LiOsO₃ (lithium osmate) in R3̄c, #167; SevenNet-l3i5 (machine-learned potential); cell volume V (hexagonal axes, Z = 6): 303.8 Å³; volume per atom: 10.13 Å³
Ru₂W₃C₂N₃ in P6̄m2, #187; GGA-PBEsol; cell volume V: 100.0 Å³; number of atoms in the cell: 10
Zr₃GeCN in P3̄m1, #164; r²SCAN; cell volume V: 179.5 Å³; number of formula units Z: 2
PbZrO₃ (lead(II) zirconate) in Pnma, #62; SevenNet-l3i5 (machine-learned potential); cell volume V (Z = 4): 291.5 Å³
TiO (titanium(II) oxide) in P6̄2m, #189; MACE-MPA-0 (machine-learned potential); cell volume V: 61.82 Å³; number of formula units Z: 3
KNaPtP₂ in Cmcm, #63; r²SCAN; cell volume V: 459.4 Å³; number of atoms in the cell: 20; volume per atom: 22.97 Å³
Mg₄Pd₃Cu in C2/m, #12; r²SCAN; cell volume V: 250.1 Å³; number of atoms in the cell: 16
Pb3C2Ge in Cmc21; GGA-PBE; cell volume V (24 atoms): 566.3 Å³
InAsS4 in I-4; TM; cell volume V (12 atoms): 299.0 Å³
C54-titanium disilicide; GGA-PBE; cell volume V: 340.0 Å³; number of formula units Z: 8
Ta₃Re₃SiB₂ in P6̄2m, #189; r²SCAN; cell volume V: 120.2 Å³; number of atoms in the cell: 9
Ti₂Si₂CrC₅ in P3m1, #156; GGA-PBEsol; cell volume V: 114.9 Å³; number of formula units Z: 1
DyCoO3 in Pnma; PBE+U; cell volume V (Z = 4): 209.2 Å³; volume per atom: 10.46 Å³
BaAgCuTiSe₄ in I4̄, #82; r²SCAN; cell volume V: 417.1 Å³; number of atoms in the cell: 16
Zr₄ZnGa₁₀Al in P4mm, #99; r2SCAN+rVV10; cell volume V: 269.0 Å³; number of formula units Z: 1
GeICl in P3m1, #156; r2SCAN+D4; cell volume V (Z = 1): 92.22 Å³; volume per atom: 30.74 Å³